{"compound": "Sc3Al", "space_group": "Pm-3m", "method": "r²SCAN", "Im ε_inter at ħω = 3 eV": 8.3, "Im ε_inter at ħω = 5 eV": 5.8}
{"compound": "calcium indium phosphide CaIn2P2", "space_group": "P6_3/mmc", "method": "HSE", "calculated direct gap Eg^dir [eV]": 1.25, "calculated band-gap energy (incl. SOC) [eV]": 1.12}